Pb2MgS3 in P-3m1, trigonal
functional: GGA-PBEsol
unit cell volume: 137.7 Å³
number of formula units Z: 1

AlOCl in Pmmn, orthorhombic
functional: r²SCAN
unit cell volume (Z = 2): 92.16 Å³
volume per atom: 15.36 Å³

ZrTiNi6 in Cmmm, orthorhombic
functional: HISS
unit cell volume (16 atoms): 191.6 Å³

Nb3Mo2WRu3Ni3 in P-1
functional: SevenNet-l3i5 (machine-learned potential)
unit cell volume: 176.9 Å³
number of formula units Z: 1
volume per atom: 14.74 Å³

Hg2Mg2Zn2SSe5 in Cm, monoclinic
functional: GGA-PBEsol
unit cell volume: 603.5 Å³
number of formula units Z: 2

Al5InP2As4 in P3m1
functional: PET-OMat-S+D3(BJ) (machine-learned potential)
unit cell volume: 272.8 Å³
number of atoms in the cell: 12

MgCd3Zn4O8 in R-3m, rhombohedral
functional: GGA-PBEsol
unit cell volume (hexagonal axes, 48 atoms): 526.6 Å³

BaBeAlI7 in P1, triclinic
functional: r²SCAN
unit cell volume: 889.6 Å³
number of formula units Z: 2

Ba2La2AsP in Imma, orthorhombic
functional: GGA-PBEsol
unit cell volume: 736.1 Å³
number of atoms in the cell: 24

Tl2CdBr3Cl in Immm, orthorhombic
functional: r²SCAN+rVV10
unit cell volume: 453.0 Å³
number of atoms in the cell: 14

Ge2SSe3 in Pm, monoclinic
functional: rev-vdW-DF2
unit cell volume (6 atoms): 132.8 Å³

MgLaNi2P2 in P-3m1, trigonal
functional: r²SCAN+rVV10
unit cell volume: 95.06 Å³
number of formula units Z: 1

BaSrO2 in R-3m, rhombohedral
functional: r²SCAN
unit cell volume (hexagonal axes, 12 atoms): 230.0 Å³

Hf2V3Ni in R-3m
functional: r²SCAN
unit cell volume (hexagonal axes): 279.2 Å³
number of atoms in the cell: 18

Ti3AsH in Cmcm, orthorhombic
functional: r²SCAN
unit cell volume (Z = 4): 264.0 Å³
volume per atom: 13.20 Å³

Zr3Ir2PdAl3 in P-62m, hexagonal
functional: LAK
unit cell volume: 160.7 Å³
number of atoms in the cell: 9